DFT results

Compound & Space group & Theory & Result \\
\hline
Br$_{4}$PbTl$_{2}$ & No. 55 & r2SCAN+rVV10 & mean Bader basin volume (Tl) 32.2 Å³; mean Bader basin volume (Pb) 25.5 Å³; mean Bader basin volume (Br) 37.8 Å³ \\
Cu2CoGaO4 & P-3m1 & r2SCAN+U & mean Bader basin volume (Cu) 13.6 Å³; mean Bader basin volume (Co) 7.4 Å³; mean Bader basin volume (Ga) 6.7 Å³; mean Bader basin volume (O) 10.4 Å³ \\
Cu$_{2}$LaO$_{2}$S$_{2}$Y & No. 99 & DFT (r2SCAN) & mean Bader basin volume (La) 18.6 Å³; mean Bader basin volume (Y) 13.6 Å³; mean Bader basin volume (Cu) 12.6 Å³; mean Bader basin volume (O) 12.6 Å³; mean Bader basin volume (S) 22.8 Å³ \\
CaCuGa$_{2}$ & No. 166 & DFT (r2SCAN) & mean Bader basin volume (Ca) 15.2 Å³; mean Bader basin volume (Cu) 17.6 Å³; mean Bader basin volume (Ga) 23.5 Å³ \\
AgC$_{4}$Sc$_{6}$ & No. 63 & DFT (r2SCAN) & mean Bader basin volume (Sc) 10.8 Å³; mean Bader basin volume (Ag) 30.3 Å³; mean Bader basin volume (C) 18.8 Å³ \\
BiIn$_{9}$Sn$_{2}$ & No. 123 & DFT (r2SCAN) & mean Bader basin volume (In) 26.3 Å³; mean Bader basin volume (Sn) 29.1 Å³; mean Bader basin volume (Bi) 32.3 Å³ \\
Bi$_{2}$NdRb$_{3}$Se$_{6}$ & No. 12 & r2SCAN+rVV10 & mean Bader basin volume (Rb) 28.5 Å³; mean Bader basin volume (Nd) 20.4 Å³; mean Bader basin volume (Bi) 24.1 Å³; mean Bader basin volume (Se) 38.0 Å³ \\
CoGa$_{3}$Nb$_{2}$ & No. 194 & DFT (r2SCAN) & mean Bader basin volume (Nb) 15.8 Å³; mean Bader basin volume (Co) 13.5 Å³; mean Bader basin volume (Ga) 14.1 Å³ \\
Bi$_{5}$O$_{9}$Sr & No. 1 & r2SCAN+rVV10 & mean Bader basin volume (Sr) 16.9 Å³; mean Bader basin volume (Bi) 19.8 Å³; mean Bader basin volume (O) 15.6 Å³ \\
CuNSeSr$_{2}$ & No. 123 & DFT (r2SCAN) & mean Bader basin volume (Sr) 18.4 Å³; mean Bader basin volume (Cu) 18.0 Å³; mean Bader basin volume (N) 15.7 Å³; mean Bader basin volume (Se) 35.3 Å³ \\
Pd$_{2}$Y$_{3}$ & No. 148 & DFT (r2SCAN) & mean Bader basin volume (Y) 19.3 Å³; mean Bader basin volume (Pd) 32.2 Å³ \\
Ca2RuP4 & Pbca & DFT (r2SCAN) & mean Bader basin volume (Ca) 13.7 Å³; mean Bader basin volume (Ru) 16.3 Å³; mean Bader basin volume (P) 22.9 Å³ \\
AuCH$_{5}$SBr$_{3}$ & No. 1 & r2SCAN+rVV10 & mean Bader basin volume (Au) 23.1 Å³; mean Bader basin volume (C) 10.6 Å³; mean Bader basin volume (H) 5.5 Å³; mean Bader basin volume (S) 21.0 Å³; mean Bader basin volume (Br) 33.4 Å³ \\
Li$_{3}$NaO$_{6}$Ti$_{2}$ & No. 12 & DFT (r2SCAN) & mean Bader basin volume (Na) 6.8 Å³; mean Bader basin volume (Li) 3.1 Å³; mean Bader basin volume (Ti) 6.7 Å³; mean Bader basin volume (O) 13.9 Å³ \\
Bi$_{2}$Se$_{6}$Sn$_{3}$ & No. 166 & r2SCAN+rVV10 & mean Bader basin volume (Bi) 24.7 Å³; mean Bader basin volume (Sn) 23.3 Å³; mean Bader basin volume (Se) 31.2 Å³ \\
CoRuSe$_{4}$ & No. 14 & DFT (r2SCAN) & mean Bader basin volume (Co) 11.2 Å³; mean Bader basin volume (Ru) 15.3 Å³; mean Bader basin volume (Se) 19.6 Å³ \\
Cr3Pd12In & P4/mmm & DFT (r2SCAN) & mean Bader basin volume (Cr) 10.7 Å³; mean Bader basin volume (Pd) 16.2 Å³; mean Bader basin volume (In) 14.4 Å³ \\
P$_{2}$PdTa & No. 62 & DFT (r2SCAN) & mean Bader basin volume (Ta) 12.6 Å³; mean Bader basin volume (Pd) 15.2 Å³; mean Bader basin volume (P) 16.0 Å³ \\
AuCuPdZn & No. 216 & DFT (r2SCAN) & mean Bader basin volume (Pd) 16.3 Å³; mean Bader basin volume (Cu) 11.1 Å³; mean Bader basin volume (Au) 18.7 Å³; mean Bader basin volume (Zn) 10.8 Å³ \\
Bi$_{2}$Sr$_{2}$Zn & No. 57 & r2SCAN+rVV10 & mean Bader basin volume (Sr) 21.6 Å³; mean Bader basin volume (Zn) 21.6 Å³; mean Bader basin volume (Bi) 51.1 Å³ \\
HfOZr & No. 156 & DFT (r2SCAN) & mean Bader basin volume (Hf) 18.6 Å³; mean Bader basin volume (Zr) 16.2 Å³; mean Bader basin volume (O) 11.0 Å³ \\
Ge$_{4}$Ir$_{3}$PdSr$_{2}$ & No. 115 & DFT (r2SCAN) & mean Bader basin volume (Sr) 17.1 Å³; mean Bader basin volume (Ir) 24.1 Å³; mean Bader basin volume (Pd) 19.4 Å³; mean Bader basin volume (Ge) 16.2 Å³ \\
ScZrCu & I4mm & DFT (r2SCAN) & mean Bader basin volume (Sc) 13.1 Å³; mean Bader basin volume (Zr) 23.3 Å³; mean Bader basin volume (Cu) 21.5 Å³ \\
CuSbSe$_{3}$Sr & No. 11 & r2SCAN+rVV10 & mean Bader basin volume (Sr) 19.4 Å³; mean Bader basin volume (Cu) 13.8 Å³; mean Bader basin volume (Sb) 21.2 Å³; mean Bader basin volume (Se) 32.3 Å³ \\